{"formula": "SrYAgTe3", "sg": "Cmcm, no. 63", "xc": "r²SCAN+rVV10", "unit cell volume (24 atoms) [Å³]": 733.7}
{"formula": "Mg2Rh5SnB2", "sg": "P4/mbm, no. 127", "xc": "DFT (r2SCAN)", "cell volume V [Å³]": 269.0, "number of atoms in the cell": 20}
{"formula": "Er4Sb3Se", "sg": "R-3m", "xc": "r²SCAN+rVV10", "unit cell volume (hexagonal axes) [Å³]": 647.5, "number of atoms in the cell": 24}
{"formula": "MnPt", "sg": "P4/mmm", "xc": "BLYP", "unit cell volume (2 atoms) [Å³]": 30.86, "volume per atom [Å³]": 15.43}
{"formula": "LaOI (lanthanum oxyiodide)", "sg": "P4/nmm, no. 129", "xc": "r²SCAN+rVV10", "unit-cell volume (6 atoms) [Å³]": 157.6, "volume per atom [Å³]": 26.26}
{"formula": "Hg2SSe", "sg": "R3m, no. 160", "xc": "PBE+D3(BJ)", "unit cell volume (hexagonal axes) [Å³]": 332.7, "number of formula units Z": 3}
{"formula": "ThW2O8 (thorium tungstate)", "sg": "P-3m1, no. 164", "xc": "DFT (r2SCAN)", "unit cell volume [Å³]": 185.2, "number of atoms in the cell": 11}
{"formula": "SnGe", "sg": "Pmma, no. 51", "xc": "PET-MAD-S 1.6 (machine-learned potential)", "unit cell volume [Å³]": 116.4, "number of formula units Z": 2}
{"formula": "SrLi2Y3S6", "sg": "C2/m, no. 12", "xc": "PET-OMat-S (machine-learned potential)", "cell volume (24 atoms) [Å³]": 528.2}
{"formula": "Co7CuAg2", "sg": "Amm2", "xc": "EAM (force field)", "volume of the unit cell (Z = 2) [Å³]": 250.3}
{"formula": "NiGe4", "sg": "P3_121, no. 152", "xc": "DFT (r2SCAN)", "unit-cell volume (15 atoms) [Å³]": 249.8}
{"formula": "Zr6Pb3C4", "sg": "R3m, no. 160", "xc": "DFT (r2SCAN)", "unit-cell volume (hexagonal axes, 39 atoms) [Å³]": 698.1}
{"formula": "modified-fluorite ruthenium(IV) oxide", "xc": "AM05", "volume of the conventional unit cell (12 atoms) [Å³]": 111.6, "volume per atom [Å³]": 9.300}
{"formula": "Rb2Zn3O4", "sg": "C2/c, no. 15", "xc": "hybrid DFT (HSE06)", "unit-cell volume [Å³]": 564.5, "number of formula units Z": 4, "volume per atom [Å³]": 15.68}
{"formula": "SbAl3P4", "sg": "P3m1", "xc": "GFN1-xTB (tight binding)", "cell volume [Å³]": 179.9, "number of atoms in the cell": 8}
{"formula": "LaNiZn2Ga", "sg": "Imm2, no. 44", "xc": "DFT (r2SCAN)", "unit cell volume [Å³]": 184.0, "number of formula units Z": 2}